r2SCAN+U predicts that Na5NpO4 (space group C2/m) has an absolute local spin moment on Np including SOC of 2.41 μ_B. r2SCAN meta-GGA predicts that NiPt8 (space group I4/mmm) has an absolute local spin moment on Ni including SOC of 1.13 μ_B.